At the MACE-MPA-0+D3(BJ) (machine-learned potential) level, HfSn2S4Se2 (P-3m1) shows a unit-cell volume of 208.1 Å³ and a number of formula units Z of 1.
At the r²SCAN level, InAl3N3As (Pm) shows a unit-cell volume of 113.0 Å³, a number of atoms in the cell of 8 and a volume per atom of 14.12 Å³.
According to r²SCAN, trilead bis(orthophosphate) (#15) has a volume of the conventional unit cell (Z = 4) of 793.0 Å³.
According to r2SCAN+rVV10, AlB2-type magnesium diboride (#191) has a cell volume of 28.55 Å³, a number of atoms in the cell of 3 and a volume per atom of 9.518 Å³.
According to r²SCAN, BaAl₂O(BO₃)₂ (#8) has a unit cell volume (24 atoms) of 353.3 Å³ and a volume per atom of 14.72 Å³.
According to r²SCAN, MnIr₃Al₄ (#47) has a volume of the unit cell of 107.7 Å³ and a number of formula units Z of 1.
According to r2SCAN+U, CuFeCrO3 (P-1) has a unit cell volume (Z = 12) of 740.9 Å³ and a volume per atom of 10.29 Å³.
According to r²SCAN, MoPt (#51) has a unit-cell volume of 60.49 Å³ and a number of formula units Z of 2.
According to r²SCAN, KBa₅Hf₄OsReO₁₈ (#10) has a unit cell volume of 417.6 Å³, a number of formula units Z of 1 and a volume per atom of 13.92 Å³.
According to WC, Mg₂Zn₃S₃Se₂ (#160) has a unit-cell volume (hexagonal axes) of 671.4 Å³ and a number of formula units Z of 3.
At the PBE+U level, Rb₃CrO₃ (#198) shows a unit cell volume (28 atoms) of 704.8 Å³.
At the r²SCAN level, Ti₉SnO₂₀ (#12) shows a unit cell volume of 635.4 Å³, a number of formula units Z of 2 and a volume per atom of 10.59 Å³.
According to r2SCAN+rVV10, potassium trihydrogen selenite (#60) has a cell volume V (Z = 4) of 604.3 Å³.
At the r²SCAN level, MnNi₃ (#166) (remark: doubtful) shows a volume of the unit cell (hexagonal axes, Z = 9) of 403.1 Å³.
According to PET-OMat-S (machine-learned potential), RuPd₇Pt (#44) has a unit cell volume (Z = 2) of 272.6 Å³.
At the GFN1-xTB (tight binding) level, ordered Ge₀.₅Si₂.₅C (#38) shows a cell volume (16 atoms) of 263.9 Å³.
According to r²SCAN, MnGa₂PO₈ (#65) has a unit cell volume of 219.4 Å³, a number of atoms in the cell of 24 and a volume per atom of 9.142 Å³.
At the PBEsol level, C14 TaMn₂ shows a volume of the unit cell (Z = 4) of 152.0 Å³.
At the r2SCAN+rVV10 level, KNbS₂ (#166) shows a unit cell volume (hexagonal axes) of 476.9 Å³ and a number of formula units Z of 6.
At the PBEsol level, MnFeAl4N6 (R3m) shows a unit-cell volume (hexagonal axes) of 364.3 Å³ and a number of formula units Z of 3.
According to LDA, BaRh2 (Fd-3m) has a volume of the unit cell of 459.4 Å³ and a number of formula units Z of 8.
According to PET-OMat-S (machine-learned potential), Mo₂AlC MAX phase has a unit-cell volume of 107.1 Å³ and a number of atoms in the cell of 8.
At the LDA level, Pb₃MgSe₂Te₂ (#160) shows a unit cell volume (hexagonal axes, Z = 3) of 676.5 Å³.
At the r²SCAN level, FeSb₄ (#20) shows a volume of the conventional unit cell of 483.2 Å³ and a number of formula units Z of 4.